SrMg2Pd [R3m, rhombohedral] by SevenNet-l3i5 (machine-learned potential) → lowest optical phonon at the zone centre (negative if imaginary) 76.03 cm⁻¹
Ru2IrSi3 [P4/mmm, tetragonal] by DFT-PBEsol → lowest optical phonon at the zone centre (negative if imaginary) 84.70 cm⁻¹